Simulation summary

When B2 NiGa in Pm-3m is calculated with DFT-r2SCAN, the volume of the unit cell (2 atoms) is 23.82 Å³.
When In3ScAl2N6 in Cm is calculated with DFT-PBE, the conventional cell volume is 332.7 Å³, the number of atoms in the cell is 24 and the volume per atom is 13.86 Å³.
When Li5NiCuSi2 in P3m1 is calculated with DFT-r2SCAN, the unit-cell volume (Z = 1) is 110.9 Å³ and the volume per atom is 12.32 Å³.
When Hf<sub>4</sub>Os<sub>7</sub>Ge<sub>6</sub> in Im-3m is calculated with DFT-r2SCAN, the volume of the conventional unit cell (Z = 2) is 537.5 Å³ and the volume per atom is 15.81 Å³.